Li3MgHf8Zr4N16 in I4/mmm was studied in PBEsol, where its magnetic moment equals 0.00 μB per formula unit.
Within r2SCAN, Zr₄N₅ in C2/m is found to have a magnetic moment of 0.00 μB per formula unit.
SrKBr₃ in R-3 was studied in r²SCAN+rVV10, where its magnetic moment equals 0.00 μB per formula unit.
Within r2SCAN, Sn₂W₂VTa₄ in I4/mmm is found to have a magnetic moment of 0.00 μB per formula unit.
Within LDA, Cu₅Ni in P-3m1 is found to have a magnetic moment of 0.13 μB per formula unit.
CuCr2O4 in I41/amd was studied in r2SCAN, where its magnetic moment equals 0.00 μB per formula unit.
Within r²SCAN+rVV10, SnBa₂ in Fm-3m is found to have a magnetic moment of 0.00 μB per formula unit.
Within r2SCAN, Sc8OsPt2 in C2/m is found to have a magnetic moment of 0.00 μB per formula unit.
Rb2Ce3S6 in C2/m was studied in r²SCAN+rVV10, where its magnetic moment equals 2.00 μB per formula unit.
Au₄Pd₃HgPo₄Te₆ in C2/m was studied in r2SCAN, where its magnetic moment equals 0.00 μB per formula unit.
Within HSE06, Hf₂Tl₂O₅ in C2/m is found to have a magnetic moment of 0.00 μB per formula unit.
NbTiLa₂O₇ in Ama2 was studied in LDA (remark: another spin order may be lower), where its magnetic moment equals 0.96 μB per formula unit.